Simulation summary

## promethium manganese oxide PmMnO<sub>3</sub> (Pnma)
r2SCAN+U results
magnetic moment at the manganese sites with 4f moments omitted: 3.36 μB